[r2SCAN] alpha-PrB3O6: specific heat at constant volume at 298 K = 0.525 J/g·K
[r2SCAN] Ca3BiO3Cl3 (Pnma): specific heat at constant volume at 298 K = 0.453 J/g·K
[r2SCAN] lanthanum copper tin sulfide (La3CuSnS7) (P63): specific heat at constant volume at 298 K = 0.336 J/g·K
[r2SCAN+U] MgMn(SeO4)2 (I-4m2): specific heat at constant volume at 298 K = 0.607 J/g·K